DFT results

Crystal	Symmetry	Case	Theory	Remark	Binding energy E$_b$ of the defect pair (negative for attraction) [eV]
B$_7$CSc$_4$	Cmmm	pair in the close arrangement	r²SCAN	doubtful	0.542